First-principles data

* A15 Nb₃Ge: PBE unit cell volume 137.6 Å³, number of atoms in the cell 8
* CuAl2-type AgIn₂: r2SCAN unit cell volume 269.9 Å³, number of formula units Z 4
* Al₂BiSbO₈ (Immm): HSE06 unit cell volume 254.3 Å³, number of formula units Z 2
* Ta₂Ru₃IrAl₂ (P4mm): r2SCAN unit cell volume (8 atoms) 116.5 Å³, volume per atom 14.57 Å³